## orthorhombic ordered Zr₀.₅Ti₀.₅NbN₂ (space group Pmmm)
GGA-PBEsol results
volume of the unit cell: 84.25 Å³
number of atoms in the cell: 8
volume per atom: 10.53 Å³

## orthorhombic Pd₂Sr₂Ge (space group Fdd2)
r²SCAN results
conventional cell volume (40 atoms): 956.8 Å³
volume per atom: 23.92 Å³

## BaRe4B4 (space group P42/n)
r²SCAN results
cell volume V: 243.2 Å³
number of atoms in the cell: 18

## HfSnGe2O8 (space group C2/m)
AM05 results
unit cell volume: 263.3 Å³
number of atoms in the cell: 24

## tsumoite (bismuth monotelluride)
PBE+D3(BJ) results
cell volume V (12 atoms): 404.1 Å³

## hexagonal InCu₃Au₂ (space group P6̄2m)
GGA-PBEsol results
unit-cell volume (Z = 1): 90.16 Å³
volume per atom: 15.03 Å³

## orthorhombic Al₃Mg₅ (space group Amm2)
GGA-PBEsol results
conventional cell volume: 315.6 Å³
number of atoms in the cell: 16

## tetragonal Al₂LaSb (space group P4/mmm)
r²SCAN results
volume of the unit cell (4 atoms): 96.47 Å³
volume per atom: 24.12 Å³